formula & space group & method & result \\
\hline
Mg$_2$NaRb$_2$H$_7$ & I4/mmm & r2SCAN & d$_{NN}$(Mg–H) 1.88 angstrom; d$_{NN}$(Na–H) 2.73 angstrom; d$_{NN}$(Rb–H) 2.84 angstrom \\
MoW$_2$V & Immm & r2SCAN & d$_{NN}$(V–W) 2.70 angstrom; d$_{NN}$(W–Mo) 2.70 angstrom \\
RhCuLa$_2$O$_6$ & P2$_1$/m & r2SCAN+U & d$_{NN}$(Cu–O) 1.94 angstrom; d$_{NN}$(Rh–O) 1.99 angstrom; d$_{NN}$(La–O) 2.37 angstrom \\
NiCa$_8$N$_2$ & C2/m & r2SCAN & d$_{NN}$(Ca–N) 2.35 angstrom; d$_{NN}$(Ca–Ni) 2.79 angstrom \\
Ac2In(SH)S4 & Cmc21 & r2SCAN & d$_{NN}$(H–S) 1.35 angstrom; d$_{NN}$(In–S) 2.51 angstrom; d$_{NN}$(Ac–S) 2.99 angstrom \\
InTa5S8 & C2/m & r2SCAN & d$_{NN}$(Ta–S) 2.44 angstrom; d$_{NN}$(In–S) 3.13 angstrom \\
Ag$_5$FrCl$_6$ & C2/m & r2SCAN+rVV10 & d$_{NN}$(Ag–Cl) 2.47 angstrom; d$_{NN}$(Fr–Cl) 3.37 angstrom \\
U$_2$PaRb$_2$Se$_6$ & C2/m & r2SCAN+rVV10 & d$_{NN}$(Pa–Se) 2.88 angstrom; d$_{NN}$(U–Se) 2.94 angstrom; d$_{NN}$(Rb–Se) 3.44 angstrom \\
SrMgBi2 & P4/nmm & r2SCAN+rVV10 & d$_{NN}$(Mg–Bi) 2.96 angstrom; shortest Bi–Bi bond length 3.25 angstrom; d$_{NN}$(Sr–Bi) 3.51 angstrom \\
RbRhS$_2$O$_8$ & C2/m & r2SCAN & d$_{NN}$(S–O) 1.45 angstrom; d$_{NN}$(Rh–O) 2.02 angstrom; d$_{NN}$(Rb–O) 2.96 angstrom \\
C17H15N2O2 & Cc & r2SCAN+rVV10 & d$_{NN}$(C–H) 1.07 angstrom; d$_{NN}$(O–N) 1.28 angstrom; d$_{NN}$(C–O) 1.36 angstrom; shortest C–C bond length 1.37 angstrom; d$_{NN}$(C–N) 1.38 angstrom \\
TlNa$_3$Br$_6$ & P2$_1$/c & r2SCAN+rVV10 & d$_{NN}$(Tl–Br) 2.73 angstrom; d$_{NN}$(Na–Br) 2.86 angstrom \\
orthorhombic EuUTe4 & Imm2 & r2SCAN+rVV10 & shortest Te–Te bond length 3.01 angstrom; d$_{NN}$(U–Te) 3.07 angstrom; d$_{NN}$(Eu–Te) 3.15 angstrom \\
SnGaRh$_2$Ba & I4mm & r2SCAN & d$_{NN}$(Rh–Ga) 2.47 angstrom; d$_{NN}$(Rh–Sn) 2.60 angstrom; d$_{NN}$(Ba–Rh) 3.51 angstrom \\
Zn$_3$MgCa$_2$Ge$_4$ & P$\bar{4}$m2 & r2SCAN & d$_{NN}$(Zn–Ge) 2.41 angstrom; d$_{NN}$(Mg–Ge) 2.64 angstrom; d$_{NN}$(Ca–Zn) 3.25 angstrom \\
C$_6$H$_9$NO$_3$ & Pca2$_1$ & r2SCAN+rVV10 & d$_{NN}$(H–N) 1.02 angstrom; d$_{NN}$(C–H) 1.09 angstrom; d$_{NN}$(C–O) 1.19 angstrom \\
TlK$_4$I$_5$ & I4/mmm & r2SCAN+rVV10 & d$_{NN}$(K–I) 3.48 angstrom; d$_{NN}$(Tl–I) 3.50 angstrom \\
C$_2$H$_{12}$MoN$_6$O$_4$ & P2$_1$/m & r2SCAN+rVV10 & d$_{NN}$(N–H) 1.01 angstrom; d$_{NN}$(C–N) 1.33 angstrom; d$_{NN}$(Mo–O) 1.76 angstrom \\
C$_6$H$_9$N$_7$O$_3$ & P$\bar{1}$ & r2SCAN+rVV10 & d$_{NN}$(H–O) 0.97 angstrom; d$_{NN}$(H–N) 1.01 angstrom; d$_{NN}$(C–H) 1.09 angstrom; d$_{NN}$(C–O) 1.22 angstrom; shortest N–N bond length 1.29 angstrom; d$_{NN}$(C–N) 1.30 angstrom \\
Ir2WGa & P4/mmm & r2SCAN & d$_{NN}$(Ir–Ga) 2.64 angstrom; d$_{NN}$(Ir–W) 2.74 angstrom \\
CdCoTb$_4$ & F$\bar{4}$3m & r2SCAN & d$_{NN}$(Tb–Co) 2.74 angstrom; shortest Cd–Cd bond length 3.02 angstrom; d$_{NN}$(Tb–Cd) 3.24 angstrom \\
In$_2$Pt$_4$YCa & P$\bar{6}$m2 & r2SCAN & d$_{NN}$(Pt–In) 2.73 angstrom; d$_{NN}$(Y–Pt) 2.99 angstrom; d$_{NN}$(Ca–Pt) 3.02 angstrom \\
Au$_2$Ba$_4$N & P2$_1$/m & r2SCAN & d$_{NN}$(Ba–N) 2.47 angstrom; d$_{NN}$(Ba–Au) 3.29 angstrom \\
Al$_3$Fe$_2$Y$_3$O$_{12}$ garnet & - & r2SCAN+U & d$_{NN}$(Al–O) 1.77 angstrom; d$_{NN}$(Fe–O) 2.03 angstrom; d$_{NN}$(Y–O) 2.33 angstrom \\
InCo$_4$CuSe$_8$ & F$\bar{4}$3m & r2SCAN & d$_{NN}$(Co–Se) 2.39 angstrom; d$_{NN}$(Cu–Se) 2.46 angstrom; d$_{NN}$(In–Se) 2.54 angstrom \\
Nb8Al & Fmmm & r2SCAN & shortest Nb–Nb bond length 2.77 angstrom; d$_{NN}$(Nb–Al) 2.86 angstrom \\
Tl2MoI4Cl2 & P-1 & r2SCAN+U+rVV10 & d$_{NN}$(Mo–Cl) 2.45 angstrom; d$_{NN}$(Mo–I) 2.82 angstrom; d$_{NN}$(Tl–Cl) 3.09 angstrom \\
GaCu$_3$Ca$_2$Sr$_2$O$_9$ & Ima2 & r2SCAN & d$_{NN}$(Ga–O) 1.84 angstrom; d$_{NN}$(Cu–O) 1.90 angstrom; d$_{NN}$(Ca–O) 2.39 angstrom; d$_{NN}$(Sr–O) 2.45 angstrom \\
CuPt$_5$Pd$_2$ & I4/mmm & r2SCAN & d$_{NN}$(Pt–Cu) 2.72 angstrom; shortest Pt–Pt bond length 2.72 angstrom; shortest Pd–Pd bond length 2.74 angstrom \\
Ru$_3$Sr$_4$O$_{10}$ & Cmce & r2SCAN & d$_{NN}$(Ru–O) 1.97 angstrom; d$_{NN}$(Sr–O) 2.46 angstrom \\
Al$_{14}$Mg$_3$O$_{24}$ & Cm & r2SCAN & d$_{NN}$(Al–O) 1.74 angstrom; d$_{NN}$(Mg–O) 1.88 angstrom \\
Rb3KRh2O6 & C2/m & r2SCAN & d$_{NN}$(Rh–O) 1.76 angstrom; d$_{NN}$(K–O) 2.61 angstrom; d$_{NN}$(Rb–O) 2.78 angstrom \\